We ran HSE06 on As1 Ga2 In3 P4 (space group Imm2) ((001) in-plane biaxial strain of -0.5%) and found that its calculated smallest valence-to-conduction band gap at the same k-point is 1.360 eV, its strain energy Es is 0.416 meV/atom and its average in-plane stress (σxx + σyy)/2 (tensile > 0) is -0.559 GPa.